formula & space group & theory & result \\
\hline
La2Ru3Ga9 & Cmcm & DFT (r2SCAN) & nearest neighbours (Ru–Ga) 2.58 Å; nearest neighbours (Ga–Ga) 2.65 Å; nearest neighbours (La–Ga) 3.11 Å \\
GaHo$_3$S$_6$ & No. 36 & DFT (r2SCAN) & nearest neighbours (Ga–S) 2.26 Å; nearest neighbours (Ho–S) 2.66 Å \\